Calculated properties

## Y6ZnIn2 (space group P-62m, no. 189)
DFT-r2SCAN results
elastic constant (C11): 98.7 GPa
elastic constant (C12): 32.7 GPa
elastic constant (C13): 40.0 GPa
elastic constant (C33): 79.2 GPa
elastic constant (C44): 43.8 GPa

## Y4Rh2Zn5 (space group P2/m, no. 10)
DFT-r2SCAN results
elastic constant (C44): 34.5 GPa
elastic constant (C55): 21.6 GPa
elastic constant (C66): 18.8 GPa
elastic constant (C15): -3.4 GPa
elastic constant (C25): -0.5 GPa
elastic constant (C35): 1.0 GPa

## Sc6Co5 (space group Immm, no. 71)
DFT-r2SCAN results
elastic constant (C44): 30.6 GPa
elastic constant (C55): 69.1 GPa
elastic constant (C66): 31.9 GPa

## Ni2(SeO3)(SeO4) (space group Cm)
r2SCAN+U+rVV10 results
remark: elastically unstable
elastic constant (C46): 2.3 GPa